pyrochlore Y2Ge2O7 (Fd-3m) / r²SCAN / unit-cell volume 979.4 Å³ / number of atoms in the cell 88
Na4Dy3TmSe8 (R-3m, #166) / r2SCAN+rVV10 / unit-cell volume (hexagonal axes) 1192 Å³ / number of atoms in the cell 48
Sc3RhCo2 (I4/mmm, #139) / MACE-MPA-0 (machine-learned potential) / volume of the unit cell 380.0 Å³ / number of formula units Z 4 / volume per atom 15.83 Å³
LaCu2ZnAl (I-4m2) / r²SCAN / unit cell volume 184.0 Å³ / number of formula units Z 2
ordered Sr0.5Ca0.5 (P4/mmm, #123) / PBEsol+D3(BJ) / unit cell volume (2 atoms) 86.54 Å³
Dy3Co6Sn5 (Immm, #71) / GGA-PBE / volume of the unit cell (28 atoms) 515.2 Å³
4H-zinc sulphide / r²SCAN / unit cell volume 156.6 Å³ / number of atoms in the cell 8 / volume per atom 19.57 Å³
ZnSnSiO5 (C2/c, #15) / SevenNet-0 (machine-learned potential) / unit cell volume (Z = 4) 412.6 Å³
RhCu3 (I4/mmm, #139) / SevenNet-0 (machine-learned potential) / unit cell volume (Z = 2) 100.8 Å³ / volume per atom 12.60 Å³
Pd3Bi2P (Cmc2_1, #36) / r²SCAN / unit-cell volume 475.0 Å³ / number of formula units Z 4
γ-CuI (F-43m) / LDA / volume of the unit cell 207.8 Å³ / number of formula units Z 4
HgOs3O9 (P-3m1, #164) / r²SCAN / unit cell volume (Z = 1) 164.2 Å³
ordered Sn0.75Ge0.25O2 (Pmmm, #47) / r²SCAN / volume of the unit cell (12 atoms) 137.7 Å³
NbMn (Pm-3m) / r²SCAN / cell volume V (Z = 1) 28.40 Å³
boron trioxide (Aea2, #41) / r²SCAN / unit cell volume 146.8 Å³ / number of formula units Z 4
TaPSe (Immm, #71) / SevenNet-0 (machine-learned potential) / unit-cell volume 215.5 Å³ / number of atoms in the cell 12
Pt3ZrTeSe7 (P3m1, #156) / rev-vdW-DF2 / volume of the unit cell (12 atoms) 270.0 Å³
NpNiBN (P4/nmm, #129) / r²SCAN / unit cell volume (8 atoms) 92.56 Å³
C30H18O6 (P-1, #2) / r2SCAN+rVV10 / unit cell volume (54 atoms) 520.6 Å³ / volume per atom 9.640 Å³
SrRuIr2Ga4 (R-3m, #166) / r²SCAN / volume of the conventional unit cell (hexagonal axes, Z = 3) 424.1 Å³
PdZrF6 (P-31c, #163) / r²SCAN / unit-cell volume (Z = 2) 232.6 Å³
BeCd3Se2Te2 (Pmm2, #25) / r2SCAN+D3(BJ) / unit-cell volume (8 atoms) 225.0 Å³ / volume per atom 28.12 Å³
CuFeO3 (C2/m, #12) / r2SCAN+U / conventional cell volume (20 atoms) 206.6 Å³
ZnRhSi2 (Pmmn, #59) / GGA-PBEsol / volume of the unit cell (8 atoms) 114.7 Å³ / volume per atom 14.33 Å³